Hf7TiO16 (#1) by DFT (r2SCAN) -> high-frequency dielectric constant 4.94, vibrational part of the static dielectric constant 21.1, RI 2.22, refractive index anisotropy (Δn) 0.062, sub-bandgap reflectance 0.144, optical polarizability 35.7 Å³ per formula unit
Pb2Sn3O8 (#12) by DFT (r2SCAN) (remark: doubtful) -> orientationally averaged effective hole mass (harmonic average) 1.151 mₑ
AgCuIn2S4 (I-4) by hybrid DFT (HSE06) -> calculated band-gap energy 1.3 eV
a-GeSbTe (atomic ratio Ge:Sb:Te = 40:22:38) by r2SCAN with HSE06's shift (remark: a learned potential made the glass; this method failed a lab check: Tauc gap, between like materials) -> calculated optical band gap (Tauc) 0.347 eV
TaOBr3 (tantalum oxytribromide) (#12) by r2SCAN+rVV10 -> average QTAIM charge of Ta 2.60 e, average QTAIM charge of O -1.18 e, average QTAIM charge of Br -0.47 e
V3S4 (trivanadium tetrasulfide) (#12) by DFT (r2SCAN) -> max. atomic-sphere spin moment ms 1.84 Bohr magnetons
1T-zirconium disulfide (#164), calculated at 300 K by r2SCAN+rVV10 -> median heat-carrier speed in the least thermally conductive direction 1.8 km/s, median relaxation time of heat-carrying phonons along the lowest-κ direction 62 ps
Lu3Ru2Ge3 (#63), Ru-99 Moessbauer spectrometry by DFT (r2SCAN) -> Ru Mössbauer shift δ (w.r.t. Ru metal) -0.37 mm/s, eQV_zz(Ru) -0.47 mm/s, Ru-site Vzz -6.06 ×10²¹ V/m², η of the EFG at Ru 0.54